Simulation summary

FeSi14H12 (P3) by r2SCAN -> total spin moment 0.00 μB/formula unit
Hf3VS8 (R-3m) by r2SCAN+D3(BJ) (remark: another spin order may be lower) -> net magnetic moment 1.00 μB/formula unit
Eu2Se3S (Imm2) by r2SCAN (remark: another spin order may be lower) -> total spin moment 12.00 μB/formula unit
Au4Cd3Si (I4/mmm) by r2SCAN+rVV10 -> magnetic moment 0.00 μB/formula unit
CaSiTeO6 (P312) by r2SCAN -> magnetic moment 0.00 μB/formula unit
SrLa2Cu2O6 (I4/mmm) by r2SCAN -> total spin moment per formula unit 0.00 μB
Ta4GaSi (P4/nbm) by r2SCAN -> magnetic moment 0.00 μB/formula unit
Y3O3(OH)Se (R-3m) by optB86b-vdW -> magnetic moment per formula unit 0.00 μB
Mg2GaSbN4 (Pc) by r2SCAN -> magnetic moment 0.00 μB/formula unit
Eu2Ni3Ir (P6_3/mmc) by r2SCAN -> magnetic moment 12.67 μB per formula unit
CsKIn2F6 (Pc) by r2SCAN -> total magnetic moment per formula unit 0.00 μB
NaSrGdCl6 (P3) by r2SCAN+rVV10 (remark: the magnetic order is undecided) -> magnetic moment per formula unit 7.00 μB
FeNi2Pt (Pmmm) by PBEsol (remark: another spin order may be lower) -> magnetic moment 4.30 μB/formula unit
CdVN2 (R-3m) by PBE (remark: another spin order may be lower) -> total magnetic moment 0.99 μB per formula unit
Na2Pd2Sb (C2/c) by r2SCAN -> total magnetic moment 0.00 μB per formula unit
LiBe2GaS4 (I-4) by HSE06 -> total magnetic moment per formula unit 0.00 μB